DFT results

monoclinic CuEr2B4O10 (No. 14) by r²SCAN+U => Curie Weiss temperature without 4f moments 0.82 K